First-principles data

When holes in triclinic ScSeS (space group P-1, #2) is calculated with r2SCAN+SOC, the max. power factor/τ (T = 300 K) is 14 ×10¹⁰ W/(m K² s), the max. power factor/τ (T = 600 K) is 35 ×10¹⁰ W/(m K² s) and the max. power factor/τ (T = 900 K) is 56 ×10¹⁰ W/(m K² s).
When holes in cubic Ca4Ta6O19 (calcium tantalum oxide) (space group I23, #197) is calculated with HSE06+SOC, the max. power factor/τ (T = 300 K) is 14 ×10¹⁰ W/(m K² s), the max. power factor/τ (T = 600 K) is 16 ×10¹⁰ W/(m K² s) and the max. power factor/τ (T = 900 K) is 16 ×10¹⁰ W/(m K² s).
When holes in rhombohedral Y3IrO6 (yttrium iridium oxide) (space group R-3, #148) is calculated with r2SCAN+SOC (remark: The holes are so heavy that they may hop rather than move in bands, which the calculation assumes), the max. power factor/τ (T = 300 K) is 0.36 ×10¹⁰ W/(m K² s), the max. power factor/τ (T = 600 K) is 0.18 ×10¹⁰ W/(m K² s) and the max. power factor/τ (T = 900 K) is 0.13 ×10¹⁰ W/(m K² s).
We ran HSE06+SOC on holes in CaLaON (space group P4/mmm) and found that its max. power factor/τ (T = 300 K) is 6.1 ×10¹⁰ W/(m K² s), its max. power factor/τ (T = 600 K) is 26 ×10¹⁰ W/(m K² s) and its max. power factor/τ (T = 900 K) is 59 ×10¹⁰ W/(m K² s).
When holes in monoclinic Ca2MgMoO6 (calcium magnesium molybdenum oxide) (space group P2_1/c, #14) is calculated with r2SCAN+SOC (remark: The holes are so heavy that they may hop rather than move in bands, which the calculation assumes), the max. power factor/τ (T = 300 K) is 9.9 ×10¹⁰ W/(m K² s), the max. power factor/τ (T = 600 K) is 12 ×10¹⁰ W/(m K² s) and the max. power factor/τ (T = 900 K) is 15 ×10¹⁰ W/(m K² s).
We ran r2SCAN+SOC on electrons in MgGeP2 (space group I-42d) and found that its maximum S²σ/τ at 600 K for abs(S) ≥ 100 μV/K is 35 ×10¹⁰ W/(m K² s).
We ran r2SCAN+SOC on n-type carriers in orthorhombic Sr(OH)2 (space group Pnma, #62) and found that its max. power factor/τ (T = 300 K) is 2.9 ×10¹⁰ W/(m K² s), its max. power factor/τ (T = 600 K) is 7.9 ×10¹⁰ W/(m K² s) and its max. power factor/τ (T = 900 K) is 14 ×10¹⁰ W/(m K² s).
When electrons in wurtzite InSb (space group P63mc) is calculated with HSE06+SOC, the maximum S²σ/τ at 300 K for abs(S) ≥ 100 μV/K is 0.46 ×10¹⁰ W/(m K² s) and the maximum S²σ/τ at 600 K for abs(S) ≥ 100 μV/K is 1.5 ×10¹⁰ W/(m K² s).
We ran r2SCAN+SOC on electrons in pyrargyrite Ag3SbS3 (space group R3c) (remark: The undoped crystal's own electrons and holes change the coefficient by 10 μV/K or more up to 10¹⁸ per cm³ at 900 K, and the second set's often at heavier doping and lower temperature too. Those values hang on the gap, and on giving electrons and holes the same relaxation time. r2SCAN usually makes a gap too narrow. HSE06 gives these bands a gap of 1.44 eV) and found that its max. power factor/τ (T = 300 K) is 13 ×10¹⁰ W/(m K² s), its max. power factor/τ (T = 600 K) is 32 ×10¹⁰ W/(m K² s) and its max. power factor/τ (T = 900 K) is 47 ×10¹⁰ W/(m K² s).
We ran HSE06+SOC on holes in orthorhombic CoAsS (space group Pmn2_1, #31) and found that its max. power factor/τ (T = 300 K) is 5.5 ×10¹⁰ W/(m K² s), its max. power factor/τ (T = 600 K) is 15 ×10¹⁰ W/(m K² s) and its max. power factor/τ (T = 900 K) is 24 ×10¹⁰ W/(m K² s).
We ran HSE06+SOC on holes in rhombohedral Mg3Ga2S6 (magnesium gallium sulfide) (space group R3, #146) and found that its max. power factor/τ (T = 300 K) is 12 ×10¹⁰ W/(m K² s), its max. power factor/τ (T = 600 K) is 19 ×10¹⁰ W/(m K² s) and its max. power factor/τ (T = 900 K) is 21 ×10¹⁰ W/(m K² s).
When holes in cubic elpasolite Cs2KYF6 is calculated with r2SCAN+SOC (remark: The holes are so heavy that they may hop rather than move in bands, which the calculation assumes), the max. power factor/τ (T = 300 K) is 13 ×10¹⁰ W/(m K² s), the max. power factor/τ (T = 600 K) is 13 ×10¹⁰ W/(m K² s) and the max. power factor/τ (T = 900 K) is 11 ×10¹⁰ W/(m K² s).
We ran r2SCAN+SOC on electrons in YInSeS (space group P-6m2) (remark: The undoped crystal's own electrons and holes change the coefficient by 10 μV/K or more up to 10¹⁸ per cm³ at 900 K, and the second set's often at heavier doping and lower temperature too. Those values hang on the gap, and on giving electrons and holes the same relaxation time. r2SCAN usually makes a gap too narrow. HSE06 gives these bands a gap of 1.16 eV) and found that its max. power factor/τ (T = 300 K) is 11 ×10¹⁰ W/(m K² s), its max. power factor/τ (T = 600 K) is 28 ×10¹⁰ W/(m K² s) and its max. power factor/τ (T = 900 K) is 49 ×10¹⁰ W/(m K² s).
We ran r2SCAN+SOC on holes in rhombohedral SrLaAsTe (space group R3m, #160) (remark: The undoped crystal's own electrons and holes change the coefficient by 10 μV/K or more up to 10¹⁸ per cm³ at 900 K, and the second set's often at heavier doping and lower temperature too. Those values hang on the gap, and on giving electrons and holes the same relaxation time. r2SCAN usually makes a gap too narrow. HSE06 gives these bands a gap of 1.12 eV) and found that its maximum S²σ/τ at 600 K for abs(S) ≥ 100 μV/K is 16 ×10¹⁰ W/(m K² s).
When holes in rhombohedral Bi2ZnZrO6 (bismuth zinc zirconium oxide) (space group R3, #146) is calculated with r2SCAN+SOC, the max. power factor/τ (T = 300 K) is 36 ×10¹⁰ W/(m K² s), the max. power factor/τ (T = 600 K) is 44 ×10¹⁰ W/(m K² s) and the max. power factor/τ (T = 900 K) is 42 ×10¹⁰ W/(m K² s).
We ran HSE06+SOC on holes in monoclinic RbZn(HSeO3)2Br (space group P2/c, #13) and found that its max. power factor/τ (T = 300 K) is 10 ×10¹⁰ W/(m K² s), its max. power factor/τ (T = 600 K) is 12 ×10¹⁰ W/(m K² s) and its max. power factor/τ (T = 900 K) is 12 ×10¹⁰ W/(m K² s).